Simulation summary

| crystal | space group | case | method | remark | result |
|---|---|---|---|---|---|
| B6 Ba2 Mg1 O12 | R3̄ | K_Ba | r²SCAN with HSE06 band edges | further charges may be stable | zero-phonon transition energy for electron capture by the q = 0 defect 5.52 eV; lattice reorganization energy λ (e⁻ capture, initial q = 0) 1.32 eV; mean energy of the phonons coupled to electron capture by a center of charge 0 112 meV; classical barrier for nonradiative electron capture in the 0 charge state 3.34 eV; free-to-bound emission peak (radiative electron capture, initial q = 0) 4.20 eV; photoluminescence linewidth at room temperature for recombination of a conduction-band electron with the defect in charge state 0 0.92 eV |
| orthorhombic Mg<sub>3</sub>Nb<sub>2</sub>O<sub>8</sub> (magnesium niobium oxide) | Cmce | samarium-for-magnesium substitution, Wyckoff 8e, x = 0.25, y = 0.13, z = 0.25 | r²SCAN with HSE06 band edges | further charges may be stable | ZPL (h⁺ capture at q = 0) 4.81 eV; relaxation energy for hole capture in charge state 0 1.14 eV; mean phonon energy of the q → q + 1 hole-capture transition with q = 0 62 meV; lower limit of the Huang-Rhys parameter for hole capture at q = 0 18.5; classical barrier for nonradiative hole capture in charge state 0 2.97 eV; luminescence band maximum for radiative capture of a hole by the defect with charge 0 3.68 eV |
| Ca6 K2 O15 Si4 | P2/c | K_Ca, on the 2e position, fractional coordinates 0, 0.7, 0.25 | r²SCAN with HSE06 band edges | further charges may be stable | zero-phonon transition energy for electron capture by the q = 0 defect 5.26 eV; lattice reorganization energy λ (e⁻ capture, initial q = 0) 1.36 eV; mean energy of the phonons coupled to electron capture by a center of charge 0 67 meV; lower bound on the Huang–Rhys factor S for electron capture in charge state 0 20.2; classical barrier for nonradiative electron capture in the 0 charge state 2.78 eV; free-to-bound emission peak (radiative electron capture, initial q = 0) 3.89 eV |
| Cd1 N8 Na4 U3 | R3̄m | O_N, Wyckoff position 18h (0.15, 0.85, 0.1) | r²SCAN with HSE06 band edges | further charges may be stable | ZPL (h⁺ capture at q = 0) 1.25 eV |